Q: What does r2SCAN give for RuOsSi$_2$ [P2$_1$, no. 4]?
A: The magnetic moment is 0.00 μB/formula unit.

Task: estimate the optB88-vdW result for A15 Ti$_3$Ir.
Answer: net magnetic moment 0.00 μB per formula unit